Calculations on PbPaF<sub>7</sub> (P2<sub>1</sub>/m) with r²SCAN yield a volume of the unit cell (Z = 2) of 270.7 Å³. Calculations on Li<sub>2</sub>ZrO<sub>3</sub> (Cmmm) with LDA yield a unit cell volume (12 atoms) of 125.1 Å³. With r²SCAN, we obtain for D023 HfAl<sub>3</sub> (I4/mmm) a unit cell volume of 269.2 Å³ and a number of atoms in the cell of 16. With r²SCAN, we obtain for SrCaZn<sub>2</sub>As<sub>3</sub> (C2/m) a cell volume (Z = 4) of 637.6 Å³. With r2SCAN+rVV10, we obtain for MgRu2Te5 (Pmn21) a volume of the conventional unit cell (80 atoms) of 1967 Å³ and a volume per atom of 24.59 Å³. Calculations on TaNSe (C2/m) with PBEsol yield a unit cell volume of 464.4 Å³ and a number of atoms in the cell of 24. With r²SCAN, we obtain for Hg<sub>3</sub>Te<sub>2</sub>F<sub>2</sub> (I2<sub>1</sub>3) a volume of the conventional unit cell of 721.6 Å³, a number of formula units Z of 4 and a volume per atom of 25.77 Å³. Calculations on Mg<sub>3</sub>SnZn<sub>2</sub>O<sub>6</sub> (Cm) with PBEsol yield a unit-cell volume (Z = 2) of 309.2 Å³. Calculations on Pb<sub>2</sub>SSe (R-3m) with TPSS yield a unit cell volume (hexagonal axes) of 338.9 Å³, a number of formula units Z of 3 and a volume per atom of 28.24 Å³. Calculations on Tl4SnS4 (P-43m) with PET-MAD-S 1.6 (machine-learned potential) yield a cell volume V of 273.5 Å³, a number of formula units Z of 1 and a volume per atom of 30.39 Å³. Calculations on Si4Ge3C (P-43m) with optB88-vdW yield a unit-cell volume (Z = 1) of 149.0 Å³. Calculations on Ti3W2O12 (Pbcn) with r²SCAN yield a unit cell volume of 1117 Å³ and a number of formula units Z of 4. With r2SCAN+rVV10, we obtain for LiPaZrSe<sub>4</sub> (Imma) a cell volume (28 atoms) of 727.2 Å³. Calculations on BiSbSi3S9 (P63) with PET-MAD-S 1.6 (machine-learned potential) yield a volume of the unit cell of 752.5 Å³ and a number of atoms in the cell of 28. Calculations on Y<sub>2</sub>Mg<sub>3</sub>Pd<sub>2</sub> (C2/m) with r²SCAN yield a unit-cell volume of 305.6 Å³ and a number of formula units Z of 2. With BEEF-vdW, we obtain for Ag<sub>2</sub>InSnSb<sub>2</sub> (R3m) a unit cell volume (hexagonal axes) of 493.0 Å³ and a number of atoms in the cell of 18. With r²SCAN, we obtain for KCaZr<sub>2</sub>F<sub>11</sub> (P-1) a unit-cell volume of 248.0 Å³ and a number of formula units Z of 1. Calculations on HfZr3SiC2 (Cmcm) with r²SCAN yield a unit cell volume (Z = 4) of 448.0 Å³ and a volume per atom of 16.00 Å³. Calculations on Ni<sub>3</sub>Cu<sub>3</sub>Si<sub>2</sub> (R-3m) with PBE yield a unit cell volume (hexagonal axes) of 274.0 Å³ and a number of formula units Z of 3. Calculations on Ba<sub>2</sub>CN<sub>2</sub>F<sub>2</sub> (P-3m1) with r²SCAN yield a volume of the unit cell of 140.7 Å³ and a number of formula units Z of 1. With HSE06, we obtain for NaHg<sub>2</sub>GaO<sub>4</sub> (I-42m) a volume of the unit cell of 246.8 Å³ and a number of atoms in the cell of 16. With MACE-MPA-0 (machine-learned potential), we obtain for VFe<sub>2</sub>Co (P4/mmm) a unit-cell volume of 47.49 Å³ and a number of formula units Z of 1. With r²SCAN, we obtain for Sc<sub>2</sub>Ni<sub>3</sub>Pt<sub>3</sub> (Pmmm) a conventional cell volume of 113.8 Å³, a number of atoms in the cell of 8 and a volume per atom of 14.22 Å³. Calculations on NiPd<sub>3</sub>InSb (P3m1) with r²SCAN yield a unit-cell volume of 97.44 Å³ and a number of atoms in the cell of 6.